Calculated properties

## rhombohedral IrFe in R3̄m, rhombohedral
r2SCAN meta-GGA results
net magnetic moment: 0.00 μB/formula unit

## Mn4TaS8 in R3m
r2SCAN meta-GGA results
remark: the magnetic order is undecided
total magnetic moment: 8.67 μB per formula unit